Simulation summary

When intermetallic AgRu [P4/mmm, No. 123] is calculated with PBEsol+DMFT, the electronic specific heat coefficient is 9.194 mJ/(mol K²).
We ran r²SCAN+rVV10 on 1T-CrSe<sub>2</sub> and found that its C<sub>v</sub>(50 K) is 23.7 J/(mol K), its C<sub>v</sub>(100 K) is 49.2 J/(mol K), its C<sub>v</sub>(200 K) is 66.3 J/(mol K), its C<sub>v</sub>(298 K) is 70.8 J/(mol K), its C<sub>v</sub>(600 K) is 73.8 J/(mol K) and its C<sub>v</sub>(1000 K) is 74.4 J/(mol K).